Simulation summary

Q: What does OFR2 give for Sn2Co2Ni (P3m1)?
A: The cell volume V (5 atoms) is 74.73 Å³.

Task: estimate the r²SCAN result for GaLaSeS (Pm).
Answer: cell volume V (Z = 1) 95.79 Å³

Task: estimate the RPBE result for 2D layered perovskite cesium antimony iodide.
Answer: cell volume V (14 atoms) 797.9 Å³

Q: What does r2SCAN+rVV10 give for BiLiBr4 (C2/m)?
A: The cell volume V (Z = 2) is 358.4 Å³.

Q: What does r²SCAN give for Al5Cu4Rh (C2/m)?
A: The cell volume V (20 atoms) is 278.1 Å³.

Task: estimate the GGA-PBEsol result for Ga3AlP4 (P-43m).
Answer: cell volume V 161.6 Å³ and number of formula units Z 1

Task: estimate the PET-OMAD-S (machine-learned potential) result for Ag2HfS2Se (C2/m).
Answer: cell volume V 527.4 Å³ and number of atoms in the cell 24

Task: estimate the r2SCAN+D3(BJ) result for SeS2 (selenium disulfide) (C2) (remark: doubtful: it relaxed to a cell whose proportions differ from the given one's by over 8%).
Answer: cell volume V (6 atoms) 153.5 Å³ and volume per atom 25.59 Å³

Q: What does r2SCAN+U give for Ti2FeMnO6 (P1)?
A: The cell volume V is 107.7 Å³, the number of atoms in the cell is 10 and the volume per atom is 10.77 Å³.

Q: What does r2SCAN+U give for Fe5Tl3O10 (R3)?
A: The cell volume V (hexagonal axes, 54 atoms) is 691.2 Å³.

Task: estimate the PET-OMat (a learned potential that was trained on PBE), at its own relaxed structure and not DFT's result for C54 titanium disilicide.
Answer: cell volume V (24 atoms) 339.4 Å³

Q: What does r²SCAN give for Ti2Ac2O7 (Imma)?
A: The cell volume V (44 atoms) is 594.9 Å³ and the volume per atom is 13.52 Å³.

Task: estimate the r2SCAN+U result for Li2VO3 (C2/m).
Answer: cell volume V (24 atoms) 204.7 Å³

Task: estimate the revPBE result for beta-ruthenium tetraphosphide (P-1).
Answer: cell volume V (15 atoms) 239.4 Å³

Q: What does GGA-PBE give for PbBaF4 (R-3m)?
A: The cell volume V (hexagonal axes) is 345.5 Å³, the number of formula units Z is 3 and the volume per atom is 19.19 Å³.

Q: What does r²SCAN give for TeS (P1) (remark: doubtful: it relaxed to a cell whose proportions differ from the given one's by over 8%)?
A: The cell volume V is 182.2 Å³ and the number of formula units Z is 3.

Q: What does r2SCAN+U give for K6NpO6 (R-3)?
A: The cell volume V (hexagonal axes) is 731.6 Å³, the number of atoms in the cell is 39 and the volume per atom is 18.76 Å³.

Q: What does r²SCAN give for TiPd2Si (Cmcm)?
A: The cell volume V is 237.6 Å³ and the number of atoms in the cell is 16.

Task: estimate the PET-MAD-S 1.6 (machine-learned potential) result for B4PAs2Sb (Pmm2).
Answer: cell volume V 113.2 Å³ and number of atoms in the cell 8

Task: estimate the r2SCAN+U result for Cr12Ni8Tl3Cs5O48 (P1).
Answer: cell volume V 1114 Å³ and number of formula units Z 1

Task: estimate the r²SCAN result for ScPtO2 (R-3m).
Answer: cell volume V (hexagonal axes, Z = 3) 154.4 Å³

Q: What does GGA-PBEsol give for MgCdSSe (R3m)?
A: The cell volume V (hexagonal axes) is 304.4 Å³ and the number of formula units Z is 3.

Task: estimate the r²SCAN result for Zn2CdBeTe4 (R3m).
Answer: cell volume V (hexagonal axes) 688.2 Å³, number of formula units Z 3 and volume per atom 28.67 Å³

Task: estimate the r²SCAN result for SrO2 (strontium peroxide) (P4332).
Answer: cell volume V (12 atoms) 290.4 Å³